First-principles data

Formula	Space group	Functional	Result
Al3Fe4Si	P4/mmm, #123	r²SCAN	imaginary part of the interband dielectric function at 0.5 eV 74; imaginary part of the interband dielectric function at 0.75 eV 57; imaginary part of the interband dielectric function at 1 eV 29; imaginary part of the interband dielectric function at 1.25 eV 20; imaginary part of the interband dielectric function at 1.5 eV 20; imaginary part of the interband dielectric function at 2 eV 16
CuPd2Ta	I4/mmm, #139	r²SCAN	imaginary part of the interband dielectric function at 0.5 eV 38; imaginary part of the interband dielectric function at 0.75 eV 34; imaginary part of the interband dielectric function at 1 eV 30; imaginary part of the interband dielectric function at 1.25 eV 23; imaginary part of the interband dielectric function at 1.5 eV 20; imaginary part of the interband dielectric function at 2 eV 22
YMgRhIr	F-43m	r²SCAN	imaginary part of the interband dielectric function at 0.5 eV 59; imaginary part of the interband dielectric function at 0.75 eV 29; imaginary part of the interband dielectric function at 1 eV 29; imaginary part of the interband dielectric function at 1.25 eV 27; imaginary part of the interband dielectric function at 1.5 eV 19; imaginary part of the interband dielectric function at 2 eV 12
Pd2TiV5	P-4m2, #115	r²SCAN	imaginary part of the interband dielectric function at 3 eV 15; imaginary part of the interband dielectric function at 5 eV 9.1
Au2Ga3Sc3	Cmcm, #63	r²SCAN	imaginary part of the interband dielectric function at 0.5 eV 60; imaginary part of the interband dielectric function at 0.75 eV 57; imaginary part of the interband dielectric function at 1 eV 41; imaginary part of the interband dielectric function at 1.25 eV 29; imaginary part of the interband dielectric function at 1.5 eV 20; imaginary part of the interband dielectric function at 2 eV 15
CuGa2Ir3Mg3	P-62m, #189	r²SCAN	imaginary part of the interband dielectric function at 3 eV 12; imaginary part of the interband dielectric function at 5 eV 10
MnRu4Ti5	P4/mmm, #123	r²SCAN	imaginary part of the interband dielectric function at 0.5 eV 28; imaginary part of the interband dielectric function at 0.75 eV 26; imaginary part of the interband dielectric function at 1 eV 18; imaginary part of the interband dielectric function at 1.25 eV 24; imaginary part of the interband dielectric function at 1.5 eV 26; imaginary part of the interband dielectric function at 2 eV 33
ordered Sr0.5Ca0.5YIn2	R-3m, #166	r²SCAN	imaginary part of the interband dielectric function at 3 eV 8.7; imaginary part of the interband dielectric function at 5 eV 6.7
Er2InNi2	P4/mbm, #127	r²SCAN	imaginary part of the interband dielectric function at 0.5 eV 76; imaginary part of the interband dielectric function at 0.75 eV 60; imaginary part of the interband dielectric function at 1 eV 34; imaginary part of the interband dielectric function at 1.25 eV 32; imaginary part of the interband dielectric function at 1.5 eV 24; imaginary part of the interband dielectric function at 2 eV 18
Y4GeSb2Te	P2/m	r²SCAN+rVV10	imaginary part of the interband dielectric function at 0.5 eV 20; imaginary part of the interband dielectric function at 0.75 eV 10; imaginary part of the interband dielectric function at 1 eV 13; imaginary part of the interband dielectric function at 1.25 eV 12; imaginary part of the interband dielectric function at 1.5 eV 11; imaginary part of the interband dielectric function at 2 eV 12
Ca3RhAg2	Cmmm	r²SCAN	imaginary part of the interband dielectric function at 3 eV 4.0; imaginary part of the interband dielectric function at 5 eV 5.0
γ-elemental gallium	-	r²SCAN	imaginary part of the interband dielectric function at 0.5 eV 239; imaginary part of the interband dielectric function at 0.75 eV 151; imaginary part of the interband dielectric function at 1 eV 111; imaginary part of the interband dielectric function at 1.25 eV 94; imaginary part of the interband dielectric function at 1.5 eV 68; imaginary part of the interband dielectric function at 2 eV 33